First-principles data

## TaNb₃Zn₈ (space group P3m1)
r2SCAN meta-GGA results
unscreened Drude plasma energy: 2.43 eV
smallest principal Drude plasma energy ħω_p: 2.29 eV
lowest bulk plasmon energy: 16.87 eV
quasi-static Q_LSPR (−ε_1/ε_2) at 633 nm: 0.20
solar energy absorption of an opaque layer: 41 %
daylight transmittance of a 10 nm film: 25 %

## Pd₄PtCu₇ (space group P3̄m1)
r2SCAN meta-GGA results
unscreened Drude plasma energy: 6.49 eV
smallest principal Drude plasma energy ħω_p: 5.37 eV
quasi-static Q_LSPR (−ε_1/ε_2) at 633 nm: 0.82
solar energy absorption of an opaque layer: 28 %
daylight transmittance of a 10 nm film: 28 %
hyperbolic bandwidth: 0.00 eV

## K₃Na₂AlF₉ (space group P3̄m1)
r2SCAN meta-GGA results
unscreened Drude plasma energy: 0.70 eV
smallest principal Drude plasma energy ħω_p: 0.02 eV
lowest bulk plasmon energy: 1.30 eV
transparency bandwidth above the plasmon resonance: 10.11 eV
solar energy absorption of an opaque layer: 88 %
daylight transmittance of a 10 nm film: 100 %

## BaCuZnGe₂ (space group I4̄m2)
r2SCAN meta-GGA results
unscreened Drude plasma energy: 4.53 eV
smallest principal Drude plasma energy ħω_p: 4.10 eV
lowest bulk plasmon energy: 12.47 eV
solar energy absorption of an opaque layer: 49 %
daylight transmittance of a 10 nm film: 27 %
hyperbolic bandwidth: 0.00 eV

## Lu3Tl5 (space group Cmcm)
r2SCAN meta-GGA results
unscreened Drude plasma energy: 3.82 eV
smallest principal Drude plasma energy ħω_p: 3.66 eV
lowest bulk plasmon energy: 11.34 eV
quasi-static Q_LSPR (−ε_1/ε_2) at 633 nm: 0.46
solar energy absorption of an opaque layer: 33 %
daylight transmittance of a 10 nm film: 21 %

## Sr₂Ir₃PdGe₄ (space group P4̄m2)
r2SCAN meta-GGA results
unscreened Drude plasma energy: 3.73 eV
smallest principal Drude plasma energy ħω_p: 1.91 eV
lowest bulk plasmon energy: 15.13 eV
quasi-static Q_LSPR (−ε_1/ε_2) at 633 nm: 0.77
solar energy absorption of an opaque layer: 37 %
daylight transmittance of a 10 nm film: 37 %

## RhCuB (space group Fdd2)
r2SCAN meta-GGA results
unscreened Drude plasma energy: 3.11 eV
smallest principal Drude plasma energy ħω_p: 2.62 eV
lowest bulk plasmon energy: 15.92 eV
solar energy absorption of an opaque layer: 46 %
daylight transmittance of a 10 nm film: 24 %
hyperbolic bandwidth: 0.00 eV

## Y2MgGe2 (space group P4/mbm)
r2SCAN meta-GGA results
unscreened Drude plasma energy: 2.69 eV
smallest principal Drude plasma energy ħω_p: 2.35 eV
lowest bulk plasmon energy: 14.73 eV
solar energy absorption of an opaque layer: 54 %
daylight transmittance of a 10 nm film: 22 %
hyperbolic bandwidth: 0.00 eV

## V₃W₂Mo (space group Cmmm)
r2SCAN meta-GGA results
unscreened Drude plasma energy: 6.40 eV
smallest principal Drude plasma energy ħω_p: 5.81 eV
lowest bulk plasmon energy: 10.78 eV
quasi-static Q_LSPR (−ε_1/ε_2) at 633 nm: 0.08
solar energy absorption of an opaque layer: 35 %
daylight transmittance of a 10 nm film: 17 %

## Sc₆Pt₂In (space group Immm)
r2SCAN meta-GGA results
unscreened Drude plasma energy: 1.40 eV
smallest principal Drude plasma energy ħω_p: 1.31 eV
lowest bulk plasmon energy: 12.69 eV
quasi-static Q_LSPR (−ε_1/ε_2) at 633 nm: 0.20
solar energy absorption of an opaque layer: 45 %
daylight transmittance of a 10 nm film: 31 %

## alpha-MgPd₃
r2SCAN meta-GGA results
unscreened Drude plasma energy: 4.38 eV
smallest principal Drude plasma energy ħω_p: 3.48 eV
quasi-static Q_LSPR (−ε_1/ε_2) at 633 nm: 0.42
solar energy absorption of an opaque layer: 34 %
daylight transmittance of a 10 nm film: 24 %
hyperbolic bandwidth: 0.00 eV

## YTaRu2 (space group Fm-3m)
r2SCAN meta-GGA results
unscreened Drude plasma energy: 2.69 eV
lowest bulk plasmon energy: 13.73 eV
quasi-static Q_LSPR (−ε_1/ε_2) at 633 nm: 0.01
solar energy absorption of an opaque layer: 42 %
daylight transmittance of a 10 nm film: 24 %
average interband ε₂ between 800 and 2500 nm: 50